Simulation summary

LiZnGaSi3AsSe (R-3m), temperature: 300 / Boltzmann equation in PET-MAD, on a structure that the potential relaxed and DFT didn't / mean lattice thermal conductivity at 300 K by the Boltzmann equation in a learned potential: 7.83 W/(m K) / lattice thermal conductivity in its best direction at 300 K by the Boltzmann equation in a learned potential: 10.30 W/(m K) / lattice thermal conductivity in its worst direction at 300 K by the Boltzmann equation in a learned potential: 2.87 W/(m K) / ratio of the best direction's lattice thermal conductivity to the worst's at 300 K by the Boltzmann equation in a learned potential: 3.59 / mean lattice thermal conductivity with one isotope of each element at 300 K by the Boltzmann equation in a learned potential: 8.25 W/(m K) / mean width of the phonons, as a share of their frequency, at 300 K by the Boltzmann equation in a learned potential: 1.45 %
ZnBe2Te3 (Cmc21), temperature: 300 / Boltzmann equation in PET-MAD, on a structure that the potential relaxed and DFT didn't / mean lattice thermal conductivity at 300 K by the Boltzmann equation in a learned potential: 17.60 W/(m K) / lattice thermal conductivity in its best direction at 300 K by the Boltzmann equation in a learned potential: 19.78 W/(m K) / lattice thermal conductivity in its worst direction at 300 K by the Boltzmann equation in a learned potential: 15.48 W/(m K) / ratio of the best direction's lattice thermal conductivity to the worst's at 300 K by the Boltzmann equation in a learned potential: 1.28 / mean lattice thermal conductivity with one isotope of each element at 300 K by the Boltzmann equation in a learned potential: 19.07 W/(m K) / mean width of the phonons, as a share of their frequency, at 300 K by the Boltzmann equation in a learned potential: 0.66 %
chalcopyrite BeSnP2, temperature: 300, grain: 20 / Boltzmann equation in PET-MAD, on a structure that the potential relaxed and DFT didn't / mean lattice thermal conductivity at 300 K by the Boltzmann equation in a learned potential: 33.01 W/(m K) / lattice thermal conductivity in its best direction at 300 K by the Boltzmann equation in a learned potential: 34.04 W/(m K) / lattice thermal conductivity in its worst direction at 300 K by the Boltzmann equation in a learned potential: 30.96 W/(m K) / ratio of the best direction's lattice thermal conductivity to the worst's at 300 K by the Boltzmann equation in a learned potential: 1.10 / mean lattice thermal conductivity with one isotope of each element at 300 K by the Boltzmann equation in a learned potential: 38.27 W/(m K) / mean width of the phonons, as a share of their frequency, at 300 K by the Boltzmann equation in a learned potential: 0.32 %
potassium sodium phosphide KNa2P (Fm-3m), temperature: 300 / Boltzmann equation in PET-MAD, on a structure that the potential relaxed and DFT didn't / mean lattice thermal conductivity at 300 K by the Boltzmann equation in a learned potential: 1.20 W/(m K) / lattice thermal conductivity in its best direction at 300 K by the Boltzmann equation in a learned potential: 1.20 W/(m K) / lattice thermal conductivity in its worst direction at 300 K by the Boltzmann equation in a learned potential: 1.20 W/(m K) / ratio of the best direction's lattice thermal conductivity to the worst's at 300 K by the Boltzmann equation in a learned potential: 1.00 / mean lattice thermal conductivity with one isotope of each element at 300 K by the Boltzmann equation in a learned potential: 1.20 W/(m K) / mean width of the phonons, as a share of their frequency, at 300 K by the Boltzmann equation in a learned potential: 5.89 %